DFT results

With r2SCAN meta-GGA, we obtain for D019 Fe₃Ga (101̄1) (P6₃/mmc) (2 Fe termination above FeGa) a work function of 4.03 eV.

Calculations on Lu₂O₃(110) (Ia3̄)/ZnS(110) (F4̄3m) with r2SCAN+rVV10 with HSE06 band edges yield a valence offset (film less substrate) of -1.69 eV and a conduction offset (film less substrate) of 0.618 eV.

Calculations on Zr₃Zn₄ (I4/mmm) with r2SCAN meta-GGA yield an electrons per atom (filled shells, Zr 4d) of 3.4, a band centre from the Fermi level (filled shells, Zr 4d) of -1.52 eV, an electrons per atom (filled shells, Zn 3d) of 10 and a band centre from the Fermi level (filled shells, Zn 3d) of -7.50 eV.

With r2SCAN meta-GGA, we obtain for Y₅ZrAs₆ (C2/m) an elastic constant (C44) of 76.5 GPa, an elastic constant (C55) of 75.6 GPa, an elastic constant (C66) of 61.7 GPa, an elastic constant (C15) of -19.7 GPa, an elastic constant (C25) of 20.6 GPa and an elastic constant (C35) of 0.3 GPa.